Crystal & Symmetry & Method & Unit cell volume [Å³] & Number of atoms in the cell \\
\hline
cubic MgO & #216 & SevenNet-0+D3(BJ) (machine-learned potential) & 95.98 & 8 \\